Computed values

formula; symmetry; system; method; frequency at 50% cumulative lattice thermal conductivity for 100 nm grains [cm⁻¹]; frequency at 90% cumulative lattice thermal conductivity for 100 nm grains [cm⁻¹]
beta-lithium beryllium silicate; -; at 600 K; r2SCAN meta-GGA; 138; 291
In2ZnSe2S2; C2, No. 5; at 300 K; r2SCAN+rVV10; 43; 84
Au2O3 (digold trioxide); Fdd2, No. 43; at 300 K; r2SCAN meta-GGA; 82; 152
Ga2CuAgTe2Se2; C2, No. 5; at 300 K; r2SCAN+rVV10; 37; 94
Bi2Ba2O2Se3; C2/m, No. 12; at 600 K; r2SCAN+rVV10; 43; 303
AgYCaTe3; Pnma, No. 62; at 300 K; r2SCAN+rVV10; 31; 110
TbSeO3Cl; Pnma, No. 62; at 300 K; r2SCAN meta-GGA; 46; 173
MgZnTeSe; R3m; at 300 K; r2SCAN+rVV10; 59; 105
Sr4PBr5; C2/m, No. 12; at 300 K; r2SCAN+rVV10; 50; 124
YCN2F; P2_1/m, No. 11; at 300 K; r2SCAN meta-GGA; 94; 256
V2CrRbO7; P2/c, No. 13; at 300 K; r2SCAN+U; 90; 335
WCu3O6; Pa-3, No. 205; at 300 K; r2SCAN meta-GGA; 34; 140